First-principles data

Task: estimate the optB88-vdW result for ZrSnS3Te in P3m1.
Answer: conventional cell volume 153.8 Å³, number of atoms in the cell 6 and volume per atom 25.63 Å³

Q: What does WC give for Hg$_{5}$SSe$_{4}$ in I-4m2?
A: The cell volume is 580.7 Å³ and the number of formula units Z is 2.